First-principles data

formula  space group  functional  unit cell volume (26 atoms) [Å³]
Fe2K4Rb2O5  C2/m  PBE+U  561.6